{"compound": "rhombohedral La4Y3ScS8", "space_group": "R-3m", "method": "r2SCAN", "states at the Fermi level [per eV per atom]": 0.48}